Calculated properties

We ran r2SCAN meta-GGA on Ta2SnB [P6_3/mmc] and found that its field gradient Vzz (Ta) is 8.76 ×10²¹ V/m², its field gradient's asymmetry (Ta) is 0.00, its quadrupole coupling size (Ta) is 671 MHz, its highest NQR line (Ta) is 144 MHz, its field gradient Vzz (Sn) is -24.3 ×10²¹ V/m² and its field gradient's asymmetry (Sn) is 0.00.